First-principles data

With r2SCAN, we obtain for Rh3Pt8Cu2 (P-1) a states at Fermi level with spin-orbit coupling of 1.34 per eV per atom and a cohesive energy with spin-orbit coupling of 5.03 eV/atom. Calculations on Ca5Pt2Ag (I4/mcm) with r2SCAN yield a states at Fermi level with spin-orbit coupling of 0.64 per eV per atom. Calculations on CaMg14Hf (P4/mmm, #123) with r2SCAN yield a states at Fermi level with spin-orbit coupling of 0.47 per eV per atom and a cohesive energy with spin-orbit coupling of 1.96 eV/atom. With r²SCAN+U, we obtain for Ni3Co2Sb(PO4)6 (P1, #1) a states at Fermi level with spin-orbit coupling of 0.12 per eV per atom. Calculations on La4PtIn (F-43m, #216) with r2SCAN yield a states at Fermi level with spin-orbit coupling of 0.98 per eV per atom. Calculations on Ca2Pt4InSi3 (P-4m2) with r2SCAN yield a states at Fermi level with spin-orbit coupling of 0.46 per eV per atom. Calculations on Hf2NiSi3 (Fmmm) with r2SCAN yield a states at Fermi level with spin-orbit coupling of 0.16 per eV per atom and a cohesive energy with spin-orbit coupling of 5.77 eV/atom. Calculations on BaIr2Al9 (P6/mmm) with r2SCAN yield a states at Fermi level with spin-orbit coupling of 0.12 per eV per atom. With r²SCAN+rVV10, we obtain for Y3GeTe2 (C2/m, #12) a states at Fermi level with spin-orbit coupling of 0.33 per eV per atom. With r2SCAN, we obtain for YbAu2In (Fm-3m, #225) a states at Fermi level with spin-orbit coupling of 1.22 per eV per atom. Calculations on Y4BiSbSe2 (P2/m) with r²SCAN+rVV10 yield a states at Fermi level with spin-orbit coupling of 0.39 per eV per atom. Calculations on Sc3Ag2Au (P4/mmm, #123) with r2SCAN yield a states at Fermi level with spin-orbit coupling of 0.67 per eV per atom. With r²SCAN+rVV10, we obtain for Hg2NbF6 (P-31m, #162) a states at Fermi level with spin-orbit coupling of 0.06 per eV per atom. With r2SCAN, we obtain for RuIr (Pmma, #51) a states at Fermi level with spin-orbit coupling of 0.91 per eV per atom and a cohesive energy with spin-orbit coupling of 6.30 eV/atom. Calculations on Li2CdPb (F-43m, #216) with r2SCAN yield a states at Fermi level with spin-orbit coupling of 0.11 per eV per atom. With r²SCAN+rVV10, we obtain for Ba2AuZnN (P21/m) a states at Fermi level with spin-orbit coupling of 0.56 per eV per atom. With r²SCAN+rVV10, we obtain for Na4Y3PaSe8 (R-3m) a states at Fermi level with spin-orbit coupling of 0.42 per eV per atom. Calculations on Ba6Rh2PtAg (R3, #146) with r2SCAN yield a states at Fermi level with spin-orbit coupling of 0.71 per eV per atom.